First-principles data

| Formula | Symmetry | Theory | Unit cell volume [Å³] | Number of formula units Z |
|---|---|---|---|---|
| K3TcO2F3 | P4/mmm | DFT-r2SCAN | 142.6 | 1 |